{"formula": "trigonal La2GdO4", "sg": "P-3m1", "xc": "r²SCAN", "conventional cell volume [Å³]": 244.7, "number of formula units Z": 2, "volume per atom [Å³]": 17.48}
{"formula": "trigonal HfPt2SSe5", "sg": "P3m1", "xc": "r²SCAN+rVV10", "unit-cell volume (9 atoms) [Å³]": 200.1, "volume per atom [Å³]": 22.23}